Sc4RhAu3 (space group Pmmm) by DFT-r2SCAN => imaginary part of the interband dielectric function at 3 eV 7.0, imaginary part of the interband dielectric function at 5 eV 8.5
NiPdPtAl (space group Pmmm) by DFT-r2SCAN => imaginary part of the interband dielectric function at 0.5 eV 35, imaginary part of the interband dielectric function at 0.75 eV 38, imaginary part of the interband dielectric function at 1 eV 39, imaginary part of the interband dielectric function at 1.25 eV 35, imaginary part of the interband dielectric function at 1.5 eV 34, imaginary part of the interband dielectric function at 2 eV 31